DFT results

Q: What does PET-MAD-S 1.6+D3(BJ) (machine-learned potential) give for BaCaHgP2 (P1) (P1 order with 57% unlike pairs)?
A: The energy relative to the Cmc21 order is 58.05 meV/atom.